DFT results

Formula	Space group	Functional	Result
tetragonal LaCr4Al8	I4/mmm	DFT-PBEsol	electrical resistivity along the a axis at 300 K 65 μΩ-cm; ρ_c(300 K) 260 μΩ-cm
hexagonal Mg4Ir2GeSi	P-6m2	DFT-r2SCAN	electrical resistivity along the a axis at 300 K 7.1 μΩ-cm; ρ_c(300 K) 240 μΩ-cm
tetragonal Co2Pt3Cu	P4/mmm	DFT-PBEsol	electrical resistivity along the a axis at 300 K 4.5 μΩ-cm; ρ_c(300 K) 5.9 μΩ-cm
orthorhombic TmPtAl	Pnma	DFT-r2SCAN	electrical resistivity along the a axis at 300 K 23 μΩ-cm; ρ_b(300 K) 23 μΩ-cm; ρ_c(300 K) 44 μΩ-cm
La3RhIn3Sn2	P-62m	PBEsol + spin-orbit coupling	electrical resistivity along the a axis at 300 K 53 μΩ-cm; ρ_c(300 K) 37 μΩ-cm
trigonal Ni2PdSb6	P-31m	PBEsol + spin-orbit coupling	electrical resistivity along the a axis at 300 K 24 μΩ-cm; ρ_c(300 K) 18 μΩ-cm
Cu3SbSe4	I-42m	DFT-r2SCAN	electrical resistivity along the a axis at 300 K 67 μΩ-cm; ρ_c(300 K) 100 μΩ-cm
hexagonal GdRh3B2	P6/mmm	DFT-PBEsol	electrical resistivity along the a axis at 300 K 83 μΩ-cm; ρ_c(300 K) 15 μΩ-cm